Simulation summary

a calculation of Eu²⁺'s light (r2SCAN+U ΔSCF and a learned potential's force constants) run on AlNaK2P2 in Ibam, #72 finished: width of Eu²⁺'s emission band at 300 K = 180 meV